Crystal & Symmetry & Functional & Computed fundamental gap from G0W0 without electron–hole interaction [eV] \\
\hline
Ba2PdThO6 & R-3 & G0W0 from r2SCAN, before the exciton & 3.46 \\